First-principles data

| crystal | symmetry | theory | remark | result |
|---|---|---|---|---|
| Mg₂ScZn₆ | P6/mmm, hexagonal | DFT (LDA) | - | volume of the unit cell 141.9 Å³; number of atoms in the cell 9 |
| NiCu₄ | C2/m, monoclinic | DFT (LDA) | - | volume of the unit cell (10 atoms) 107.3 Å³ |
| BaPd₂Zn | R3̄m, rhombohedral | DFT-r2SCAN | - | volume of the unit cell (hexagonal axes) 280.8 Å³; number of atoms in the cell 12 |
| Ca₂BiI | C2/c, monoclinic | r2SCAN+rVV10 | - | volume of the unit cell 1106 Å³; number of atoms in the cell 32; volume per atom 34.56 Å³ |
| AgCuAl2 | R3m | DFT-PBEsol | - | volume of the unit cell (hexagonal axes) 179.6 Å³; number of atoms in the cell 12 |
| Ni4Al4SnGe | P3m1 | DFT-PBE | - | volume of the unit cell 145.7 Å³; number of atoms in the cell 10 |
| GeSe₂ | P4₂/nmc, tetragonal | r2SCAN+D4 | - | volume of the unit cell 155.0 Å³; number of atoms in the cell 6; volume per atom 25.83 Å³ |
| VHg | Pm-3m | AM05 | not the ground state; doubtful | volume of the unit cell (Z = 1) 33.21 Å³ |
| Mg6AgTl | P-6m2 | DFT-r2SCAN | - | volume of the unit cell 167.4 Å³; number of atoms in the cell 8 |
| Ca₃Mg₂As₂Te₂ | R3̄m, rhombohedral | r2SCAN+rVV10 | - | volume of the unit cell (hexagonal axes) 726.6 Å³; number of formula units Z 3 |
| MnPd₄Al | C2/m, monoclinic | DFT-r2SCAN | - | volume of the unit cell (12 atoms) 175.2 Å³ |
| Ni₂GeSi | Pmc2₁, orthorhombic | DFT-PBE | - | volume of the unit cell 103.9 Å³; number of formula units Z 2 |
| HT-LiCoO₂ | - | PBE+U | - | volume of the unit cell (hexagonal axes, Z = 3) 99.59 Å³ |
| Sc₃AlN₂ | P6₃/mmc, hexagonal | DFT-r2SCAN | - | volume of the unit cell 174.4 Å³; number of atoms in the cell 12 |
| Zr₃ScN₄ | Pm3̄m, cubic | DFT-PBEsol | - | volume of the unit cell 93.14 Å³; number of atoms in the cell 8; volume per atom 11.64 Å³ |
| L12 ScAl₃ | - | PET-OMAD-S (machine-learned potential) | - | volume of the unit cell (4 atoms) 67.45 Å³ |
| CuGaSe2 | I-42m | LDA+U | - | volume of the unit cell 350.3 Å³; number of atoms in the cell 16 |
| RhCo₄Ga₅ | P4/mmm, tetragonal | DFT-PBEsol | - | volume of the unit cell 118.6 Å³; number of atoms in the cell 10 |
| Cu₂In | Fd3̄m, cubic | MACE-MPA-0 (machine-learned potential) | - | volume of the unit cell (24 atoms) 371.3 Å³ |
| TiPdGe | P6₃mc, hexagonal | DFT-PBEsol | - | volume of the unit cell (Z = 2) 93.41 Å³ |
| YCrMoN4 | Pmmn | DFT-r2SCAN | - | volume of the unit cell 320.6 Å³; number of atoms in the cell 28 |
| kalsilite-type KFeSiO₄ | - | DFT-PBE | - | volume of the unit cell (Z = 2) 223.7 Å³ |
| NiAs-type MgTe | - | DFT-PBEsol | - | volume of the unit cell (4 atoms) 103.0 Å³ |
| MgMnCoPt | F-43m | DFT-PBEsol | - | volume of the unit cell (16 atoms) 213.2 Å³ |